| crystal | symmetry | functional | shear modulus [GPa] | modulus of elasticity in tension [GPa] |
|---|---|---|---|---|
| Mg10Mn9FeGe10O40 | R-3m | r²SCAN+U | 87 | 224 |